According to PBEsol, Ba4AgAu2Bi (R-3m) has a density of states within about 0.2 eV of the Fermi level of 0.616 states/eV per atom. At the r2SCAN level, Sr2PtAu3 (Pmm2) shows a colour CIELAB (L*) of 68, a colour CIELAB (a*) of 2, a colour CIELAB (b*) of 0.00 and a colour CIELAB (C*) of 2. At the r2SCAN+rVV10 level, Ta0.7La0.3O2.2 glass (remark: a learned potential made the glass) shows a mean Born charge (La) of 4.44 e, a mean Born charge (O) of -2.45 e and a mean Born charge (Ta) of 5.80 e. At the SG4 level, LaY5Sc2O12 (P1) shows a calculated band gap of 4.36 eV. At the LDA level, Ga7AlAs2Sb6 (Pm) (+0.8% biaxial strain in the (001) plane) shows an energy relative to the unstrained cell of 0.914 meV/atom and a mean in-plane stress, positive in tension of 0.669 GPa. According to r2SCAN+SOC, RbNa5P2 (Immm) has a r2SCAN gap with the coupling of 0.33 eV. According to r2SCAN, Mg3Zr (P4/nmm) has an interband ε2 (0.5 eV) of 48, an interband ε2 (0.75 eV) of 77, an interband ε2 (1 eV) of 101, an interband ε2 (1.25 eV) of 57, an interband ε2 (1.5 eV) of 39 and an interband ε2 (2 eV) of 20. According to HSE06, K2CuF4 (Cmce) has an electronic permittivity of 2.09, a refractive index of 1.45, a birefringence of 0.006, a reflectance below the gap of 0.033 and an electronic polarisability of 6.89 Å³ per formula unit. According to DD-RSH-CAM, lithium on the zinc site in ilmenite-type ZnSnO3 (remark: further charges may be stable) has a transition level above valence band (0/-1) of 1.86 eV and a transition level below conduction band (0/-1) of 2.78 eV. At the r2SCAN+rVV10 level, NpTe (Pm-3m) shows a states at Fermi level with spin-orbit coupling of 0.33 per eV per atom. According to r2SCAN+rVV10, C4H16As2N2O8 (P21/c) has a nearest neighbours (H–O) of 1.01 Å, a nearest neighbours (H–N) of 1.05 Å, a nearest neighbours (C–H) of 1.09 Å and a nearest neighbours (As–O) of 1.66 Å. At the r2SCAN+U level, Cu2V2O7 (Fdd2) shows a net moment of 0.00 μB per atom. At the r2SCAN level, Ca3AgZn8 (R3m) shows a nearest neighbours (Zn–Zn) of 2.65 Å, a nearest neighbours (Ca–Zn) of 3.07 Å and a nearest neighbours (Ag–Zn) of 3.10 Å. At the r2SCAN level, Na3TmBi2S6 (C2/m) shows an energy of formation of -1.30 eV per atom. At the HSE06 level, BiInTaO6 (P42nm) shows a calculated band gap with spin-orbit coupling of 0.00 eV. At the HSE06 level, LiCe2AlV4O16 (C2/m) shows an energy of formation of -2.71 eV per atom.